Calculated properties

formula  symmetry  functional  result
RhAl3  C2/c, No. 15  PBEsol  volume of the conventional unit cell (16 atoms) 232.9 Å³; volume per atom 14.56 Å³
La2PtSi3  P6/mmm, No. 191  r2SCAN  volume of the conventional unit cell (Z = 2) 264.1 Å³; volume per atom 22.01 Å³